Task: estimate the r2SCAN meta-GGA result for Al (Fm-3m).
Answer: density ρ 2.82 g/cm3, signed distance to the hull of all other phases (positive above) 1 meV/atom, atomization energy per atom 3.59 eV atom⁻¹ and density of states at the Fermi energy 0.37 per eV per atom
In experiments on it, the density is 2.7 g/cm³ (cubic, 293 K) and the cohesive energy is 314 kJ/mol, or 3.25 eV per atom (enthalpy of atomization).

Q: What does r2SCAN meta-GGA give for ordered Sr$_{0.5}$Ca$_{0.5}$O$_{2}$ (No. 5)?
A: The specific heat at constant volume at 298 K is 0.639 J g⁻¹ K⁻¹.

Q: What does r2SCAN meta-GGA give for MgAg$_{2}$MnO$_{4}$ (No. 10) ((001) plane strained biaxially by -2.25%, remaining dimensions unchanged)?
A: The maximum spin magnetic moment on a single atom is 2.632 Bohr magnetons, the strain energy is 11.95 meV/atom and the ⟨σ$_{∥}$⟩ (tension positive) is -7.617 GPa.

Task: estimate the DD-RSH-CAM result for the Al$_{S}$ defect in olivine-type MgAl$_{2}$S$_{4}$ (4c site (0.07, 0.25, 0.77)) (remark: further charges may be stable).
Answer: transition level ε(3+/2+) measured from the VBM 2.29 eV, transition level ε(3+/2+) measured down from the CBM 2.44 eV, transition level ε(2+/+) measured from the VBM 2.40 eV, transition level ε(2+/+) measured down from the CBM 2.33 eV, transition level ε(+/0) measured from the VBM 3.22 eV and donor ionization energy (+/0) 1.52 eV

Task: estimate the r2SCAN meta-GGA result for Ba$_{2}$AgZn$_{6}$Ga (No. 12).
Answer: principal EFG component V$_{zz}$ at the Ba site -6.77 ×10²¹ V/m², EFG asymmetry parameter η at the Ba site 0.23, magnitude of the Ba quadrupole coupling constant 38.6 MHz, max. NQR freq. (Ba) 19.5 MHz, principal EFG component V$_{zz}$ at the Ag site -8.10 ×10²¹ V/m² and EFG asymmetry parameter η at the Ag site 0.62

Task: estimate the HSE06 hybrid DFT result for NaGaGe$_{2}$O$_{6}$ pyroxene.
Answer: electronic part of the relative permittivity (ε$_{el}$) 3.16, n 1.78, birefringence Δn 0.018, reflectivity below the band gap 0.078 and electronic dipole polarizability 11.4 Å³ per formula unit

Q: What does r2SCAN meta-GGA give for K$_{2}$SrCeO$_{4}$ (No. 10)?
A: The energy offset between the first and second valence bands is 0.15 eV.

Q: What does HSE06+BSE give for Sr$_{3}$As$_{2}$O$_{8}$ (No. 166)?
A: The binding energy of the lowest Q = 0 exciton is 0.745 eV, the E$_{X}$ (lowest bright state) is 5.482 eV and the refractive index at 589 nm including excitonic effects is 1.864.

Q: What does r2SCAN meta-GGA give for Sr$_{2}$GdBiO$_{6}$ (No. 14) (at a temperature of 300 K)?
A: The median heat-carrier MFP is 37 nm, the κ-weighted median phonon speed is 2.7 km s⁻¹ and the median phonon scattering time for heat-carrying modes is 12 ps.

Q: What does r²SCAN+rVV10 give for SrErAgSe$_{3}$ (No. 63)?
A: The density ρ is 6.67 g/cm3 and the signed distance to the hull of all other phases (positive above) is 13 meV/atom.

Task: estimate the r²SCAN+rVV10 result for a (110) slab of chalcopyrite AgGaSe$_{2}$ (outermost layer Se, subsurface AgGa, from the bulk band edges).
Answer: valence band maximum below the vacuum level 5.66 eV

Task: estimate the PBEsol+DMFT at 600 K with a fixed double counting result for V$_{6}$Rh$_{7}$Bi$_{7}$ (No. 146) (double counting: fixed, kelvin: 600).
Answer: proportion of states on the magnetic ions at the poorer edge of the DMFT band gap, defined as 0 if the gap is absent or set by a broad band 0.00 %

Q: What does r2SCAN meta-GGA give for a (10$\bar{1}$) slab of Ca$_{3}$Al$_{2}$TiO$_{8}$ (No. 4) (outermost layer CaAl, subsurface O, from the bulk band edges)?
A: The valence band maximum below the vacuum level is 5.27 eV.

Task: estimate the r²SCAN+rVV10 with HSE06 band edges result for a La$_{2}$Hf$_{2}$O$_{7}$(110) [Fd$\bar{3}$m]/MoO$_{3}$(100) [Pnma] heterostructure.
Answer: valence band offset E$_{v}$(La$_{2}$Hf$_{2}$O$_{7}$) − E$_{v}$(MoO$_{3}$) 1.90 eV and conduction band offset E$_{c}$(La$_{2}$Hf$_{2}$O$_{7}$) − E$_{c}$(MoO$_{3}$) 4.60 eV

Q: What does r2SCAN meta-GGA give for TaCoGa (No. 187)?
A: The interband ε$_{2}$ at 0.5 eV is 22, the interband ε$_{2}$ at 0.75 eV is 15, the interband ε$_{2}$ at 1 eV is 17, the interband ε$_{2}$ at 1.25 eV is 20, the interband ε$_{2}$ at 1.5 eV is 20 and the interband ε$_{2}$ at 2 eV is 24.

Q: What does r²SCAN+U give for Ba$_{2}$Cu$_{2}$VF$_{12}$ (No. 2)?
A: The compression modulus is 57 GPa.